At the HSE06 level, Cu13Au3 (space group Amm2, no. 38) shows a density of states within about 0.4 eV of the Fermi level of 0.231 states/eV per atom.
According to r2SCAN+rVV10, SnSr2AsP (space group P21/m, no. 11) has a distance to the next valence band of 0.51 eV.
At the r²SCAN level, ZnPdSm (space group P-62m, no. 189) (remark: metallic, and in good metals electrons carry most of the heat) shows an electronic thermal conductivity by Wiedemann Franz at 300 K of 13 W/(m K), a bulk over shear modulus of 3.25, a longitudinal sound speed of 3.83 km/s, a transverse sound speed of 1.79 km/s, a mean sound speed of 2.01 km/s, a Debye temperature of 220 K and a minimum lattice thermal conductivity of 0.56 W/(m K).
At the r²SCAN level, GaCr2V (space group Ama2, no. 40) (remark: metallic, and in good metals electrons carry most of the heat) shows a bulk over shear modulus of 1.29, a longitudinal sound speed of 5.63 km/s, a transverse sound speed of 3.48 km/s, a mean sound speed of 3.84 km/s, a Debye temperature of 473 K and a minimum lattice thermal conductivity of 1.2 W/(m K).
At the r²SCAN level, AcErO3 (space group Pnma, no. 62) shows a formation energy of -3.8 eV/atom.
At the r²SCAN level, LuCuW2O8 (space group P2/c) shows a quadrupole coupling size (Cu) of 10.4 MHz, a highest NQR line (Cu) of 5.62 MHz, a field gradient Vzz (W) of 21.5 ×10²¹ V/m² and a field gradient's asymmetry (W) of 0.73.
At the r²SCAN level, Mo5Ta3 (space group R-3m, no. 166) shows a nearest neighbours (Mo–Mo) of 2.74 Å and a nearest neighbours (Ta–Mo) of 2.74 Å.
According to r²SCAN, ZnAuCu4 (space group P6/mmm, no. 191) has a formation energy of 0.0 eV/atom.
According to r²SCAN, Mg10Cu9Si2 (space group Fmm2) has a formation energy of -0.2 eV/atom.
At the r²SCAN level, CuMoSi2 (space group P4/nmm, no. 129) shows a formation energy of -0.2 eV/atom.
According to PBEsol, AuNiCa2N (space group P4/mmm, no. 123) has an elastic constant C44 of 38.11 GPa, a Drude plasma energy (mean over directions) of 3.151 eV, a Drude plasma energy (in the basal plane) of 2.561 eV, a Drude plasma energy (along c) of 4.083 eV, a resistivity times mean free path, ρλ (mean over directions) of 23.56 10⁻¹⁶ Ω m² and a resistivity times mean free path, ρλ (in the basal plane) of 36.86 10⁻¹⁶ Ω m².
According to r²SCAN, Nb4SnC2P (space group P-6m2) has a nearest neighbours (Nb–C) of 2.19 Å, a nearest neighbours (Nb–P) of 2.56 Å and a nearest neighbours (Nb–Sn) of 3.00 Å.
According to vdW-DF2, Ti2Sn3Se7Te3 (space group P3m1, no. 156) has a density of states within about 0.4 eV of the Fermi level of 0.416 states/eV per atom.
At the r2SCAN with HSE06 band edges level, the point defect V_O in SrCaC2O6 (space group Pmc21, no. 26) (Wyckoff position 2b at (0.5, 0.15, 0.88), most favourable chemical potential limit for the defect) shows a formation energy with Fermi level in mid gap of 2.02 eV.
According to r²SCAN, Lu7Te (space group Cmcm, no. 63) has a nearest neighbours (Lu–Te) of 3.08 Å and a nearest neighbours (Lu–Lu) of 3.23 Å.
At the r²SCAN level, the point defect V_Ac⁰ (6-fold site) in CoAc4Cl5 (space group C2/m, no. 12) (30-atom supercell) shows a mean outward shift of the defect site's first shell of neighbours of -0.112 Å and a largest shift of a host atom of 0.650 Å.